{"compound": "LaHfSbO6", "space_group": "P312", "system": "T = 300 K", "method": "r2SCAN", "frequency below which heat is carried in 100 nm grains (50%) [cm-1]": 69, "frequency below which heat is carried in 100 nm grains (90%) [cm-1]": 241}
{"compound": "SrCuSeF", "space_group": "P4/nmm", "system": "small hole polaron", "method": "r2SCAN", "remark": "no self-trapped carrier was found", "trapping energy [eV]": 0.00}
{"compound": "InSiGe2C3N", "space_group": "Pm", "method": "r2SCAN", "calculated smallest direct gap [eV]": 2.863}
{"compound": "Rh2Ir7Pt", "space_group": "P-1", "method": "r2SCAN", "unscreened plasma energy of free electrons [eV]": 7.94, "least unscreened plasma energy over polarisations [eV]": 7.40, "plasmonic quality −ε1/ε2 at 633 nm": 0.74, "sunlight absorbed by an opaque piece [%]": 19, "daylight through a 10 nm film [%]": 9, "width of hyperbolic range [eV]": 0.00}